Simulation summary

| Formula | Space group | Method | Result |
|---|---|---|---|
| Mo1 Ru4 Sc3 | R-3m | r²SCAN | unscreened free-carrier plasma energy ħω_p 4.42 eV; first (lowest) plasmon energy 11.27 eV; solar-weighted absorptance of an optically thick sample 41 %; daylight transmission at 10 nm thickness 14 %; bandwidth of hyperbolic dispersion 0.00 eV; avg. Im ε_inter for λ from 800 to 2500 nm 28 |
| Ag2AuSnTe4 | I-42m | r2SCAN+rVV10 | unscreened free-carrier plasma energy ħω_p 2.89 eV; lowest bare plasma energy over all polarisations 2.82 eV; first (lowest) plasmon energy 13.20 eV; solar-weighted absorptance of an optically thick sample 67 %; daylight transmission at 10 nm thickness 64 %; bandwidth of hyperbolic dispersion 0.00 eV |
| B1 C3 Sc3 | Cmcm | r²SCAN | unscreened free-carrier plasma energy ħω_p 1.98 eV; lowest bare plasma energy over all polarisations 1.93 eV; first (lowest) plasmon energy 12.70 eV; solar-weighted absorptance of an optically thick sample 64 %; daylight transmission at 10 nm thickness 44 %; bandwidth of hyperbolic dispersion 0.00 eV |
| Ta3VRu2 | Cmmm | r²SCAN | unscreened free-carrier plasma energy ħω_p 3.10 eV; lowest bare plasma energy over all polarisations 2.97 eV; first (lowest) plasmon energy 16.26 eV; solar-weighted absorptance of an optically thick sample 38 %; daylight transmission at 10 nm thickness 15 %; bandwidth of hyperbolic dispersion 0.00 eV |
| LaYAg2 | P4/mmm | r²SCAN | unscreened free-carrier plasma energy ħω_p 4.54 eV; lowest bare plasma energy over all polarisations 4.35 eV; first (lowest) plasmon energy 11.14 eV; LSPR quality factor −ε′/ε″ (λ = 633 nm) 0.44; solar-weighted absorptance of an optically thick sample 41 %; daylight transmission at 10 nm thickness 43 % |
| Cu1 Ge1 Nb1 | I4/mmm | r²SCAN | unscreened free-carrier plasma energy ħω_p 3.16 eV; lowest bare plasma energy over all polarisations 2.86 eV; first (lowest) plasmon energy 18.97 eV; solar-weighted absorptance of an optically thick sample 45 %; daylight transmission at 10 nm thickness 24 %; bandwidth of hyperbolic dispersion 0.00 eV |
| Nb1 Si6 Ta2 | C222 | r²SCAN | unscreened free-carrier plasma energy ħω_p 3.57 eV; lowest bare plasma energy over all polarisations 3.15 eV; first (lowest) plasmon energy 21.00 eV; solar-weighted absorptance of an optically thick sample 50 %; daylight transmission at 10 nm thickness 18 %; bandwidth of hyperbolic dispersion 0.00 eV |
| Ca2 Ge3 Pt4 Y1 | P-4m2 | r²SCAN | unscreened free-carrier plasma energy ħω_p 3.53 eV; lowest bare plasma energy over all polarisations 3.02 eV; first (lowest) plasmon energy 14.51 eV; LSPR quality factor −ε′/ε″ (λ = 633 nm) 0.18; solar-weighted absorptance of an optically thick sample 45 %; daylight transmission at 10 nm thickness 41 % |
| Au1 Nb3 Zn1 | P2_13 | r²SCAN | unscreened free-carrier plasma energy ħω_p 1.98 eV; first (lowest) plasmon energy 16.37 eV; LSPR quality factor −ε′/ε″ (λ = 633 nm) 0.17; solar-weighted absorptance of an optically thick sample 35 %; daylight transmission at 10 nm thickness 16 %; avg. Im ε_inter for λ from 800 to 2500 nm 65 |
| Au1 Cr1 Cu1 Mn1 | I-4m2 | r²SCAN | unscreened free-carrier plasma energy ħω_p 5.23 eV; lowest bare plasma energy over all polarisations 4.87 eV; first (lowest) plasmon energy 10.87 eV; solar-weighted absorptance of an optically thick sample 45 %; daylight transmission at 10 nm thickness 23 %; bandwidth of hyperbolic dispersion 0.00 eV |
| Fe1 Rh2 W1 | I4/mmm | r²SCAN | unscreened free-carrier plasma energy ħω_p 5.82 eV; lowest bare plasma energy over all polarisations 5.69 eV; solar-weighted absorptance of an optically thick sample 39 %; daylight transmission at 10 nm thickness 11 %; bandwidth of hyperbolic dispersion 0.00 eV; avg. Im ε_inter for λ from 800 to 2500 nm 26 |
| Au1 In4 Pd2 Rh1 | R-3m | r²SCAN | unscreened free-carrier plasma energy ħω_p 6.55 eV; lowest bare plasma energy over all polarisations 5.86 eV; first (lowest) plasmon energy 11.26 eV; LSPR quality factor −ε′/ε″ (λ = 633 nm) 0.49; solar-weighted absorptance of an optically thick sample 35 %; daylight transmission at 10 nm thickness 37 % |
| Cu2HfGe | Cmcm | r²SCAN | unscreened free-carrier plasma energy ħω_p 3.43 eV; lowest bare plasma energy over all polarisations 2.93 eV; first (lowest) plasmon energy 16.89 eV; solar-weighted absorptance of an optically thick sample 47 %; daylight transmission at 10 nm thickness 20 %; bandwidth of hyperbolic dispersion 0.00 eV |
| Ga6 Ge2 Pd1 | P-62m | r²SCAN | unscreened free-carrier plasma energy ħω_p 6.10 eV; lowest bare plasma energy over all polarisations 5.67 eV; first (lowest) plasmon energy 14.85 eV; LSPR quality factor −ε′/ε″ (λ = 633 nm) 0.77; solar-weighted absorptance of an optically thick sample 21 %; daylight transmission at 10 nm thickness 9 % |
| Ir1 Rh4 Zn5 | P4/mmm | r²SCAN | unscreened free-carrier plasma energy ħω_p 7.12 eV; lowest bare plasma energy over all polarisations 6.67 eV; first (lowest) plasmon energy 19.39 eV; LSPR quality factor −ε′/ε″ (λ = 633 nm) 0.15; solar-weighted absorptance of an optically thick sample 34 %; daylight transmission at 10 nm thickness 35 % |
| Ag1 Hf2 Ni3 | P4mm | r²SCAN | unscreened free-carrier plasma energy ħω_p 4.10 eV; lowest bare plasma energy over all polarisations 3.21 eV; first (lowest) plasmon energy 12.90 eV; solar-weighted absorptance of an optically thick sample 51 %; daylight transmission at 10 nm thickness 30 %; bandwidth of hyperbolic dispersion 0.00 eV |
| LaCuGe2 | Cmcm | r²SCAN | unscreened free-carrier plasma energy ħω_p 3.62 eV; lowest bare plasma energy over all polarisations 2.57 eV; first (lowest) plasmon energy 14.56 eV; LSPR quality factor −ε′/ε″ (λ = 633 nm) 0.08; solar-weighted absorptance of an optically thick sample 42 %; daylight transmission at 10 nm thickness 24 % |
| Al3 In8 Sr3 | Immm | r²SCAN | unscreened free-carrier plasma energy ħω_p 4.53 eV; lowest bare plasma energy over all polarisations 3.75 eV; first (lowest) plasmon energy 11.39 eV; LSPR quality factor −ε′/ε″ (λ = 633 nm) 0.35; solar-weighted absorptance of an optically thick sample 30 %; daylight transmission at 10 nm thickness 15 % |
| Au2 Pd2 Zn1 | C2/m | r²SCAN | unscreened free-carrier plasma energy ħω_p 6.22 eV; lowest bare plasma energy over all polarisations 5.54 eV; LSPR quality factor −ε′/ε″ (λ = 633 nm) 0.49; solar-weighted absorptance of an optically thick sample 33 %; daylight transmission at 10 nm thickness 31 %; bandwidth of hyperbolic dispersion 0.00 eV |
| Pd7SbTe2 | I4/mmm | r²SCAN | unscreened free-carrier plasma energy ħω_p 4.76 eV; lowest bare plasma energy over all polarisations 3.49 eV; first (lowest) plasmon energy 15.02 eV; LSPR quality factor −ε′/ε″ (λ = 633 nm) 0.61; solar-weighted absorptance of an optically thick sample 38 %; daylight transmission at 10 nm thickness 48 % |
| Zr2NiAl3 | P63/mmc | r²SCAN | unscreened free-carrier plasma energy ħω_p 3.31 eV; lowest bare plasma energy over all polarisations 2.66 eV; first (lowest) plasmon energy 17.20 eV; solar-weighted absorptance of an optically thick sample 45 %; daylight transmission at 10 nm thickness 23 %; bandwidth of hyperbolic dispersion 0.00 eV |
| Co1 Ga1 Y2 | Amm2 | r²SCAN | unscreened free-carrier plasma energy ħω_p 2.81 eV; lowest bare plasma energy over all polarisations 2.15 eV; first (lowest) plasmon energy 13.57 eV; LSPR quality factor −ε′/ε″ (λ = 633 nm) 0.26; solar-weighted absorptance of an optically thick sample 44 %; daylight transmission at 10 nm thickness 30 % |
| Ga1 Pt6 Y2 | C2/m | r²SCAN | unscreened free-carrier plasma energy ħω_p 3.85 eV; lowest bare plasma energy over all polarisations 3.55 eV; first (lowest) plasmon energy 12.78 eV; LSPR quality factor −ε′/ε″ (λ = 633 nm) 0.04; solar-weighted absorptance of an optically thick sample 42 %; daylight transmission at 10 nm thickness 19 % |
| Pt2Ag7Au2 | C2/m | r²SCAN | unscreened free-carrier plasma energy ħω_p 5.20 eV; lowest bare plasma energy over all polarisations 4.78 eV; LSPR quality factor −ε′/ε″ (λ = 633 nm) 0.56; solar-weighted absorptance of an optically thick sample 33 %; daylight transmission at 10 nm thickness 30 %; bandwidth of hyperbolic dispersion 0.00 eV |